DFT results

formula; symmetry; case; functional; energy to exchange two nearby atoms [eV]
SrSn2O3; Pcca; Sn and Sr on each other's sites, charge: 0; r²SCAN+rVV10; 1.95
ZnS; P63mc; pair of S_Zn and Zn_S antisite defects, charge: 0; r2SCAN; 7.10
Ta2Cr2C3; C2/m; Cr and Ta on each other's sites, charge: 0; r2SCAN; 1.22
BaHo2PdO5; P4/mbm; pair of Ba_Ho and Ho_Ba antisite defects, charge: 0; r2SCAN; 3.04
Sr11In3Al4; Fm-3m; pair of Al_In and In_Al antisite defects, charge: 0; r2SCAN; 0.43
full-Heusler Ni2HfSn; Fm-3m; pair of Hf_Sn and Sn_Hf antisite defects, charge: 0; r2SCAN; 2.79
wolframite-type GaTaO4; P2/c; Ga and Ta on each other's sites, charge: 0; r2SCAN; 1.00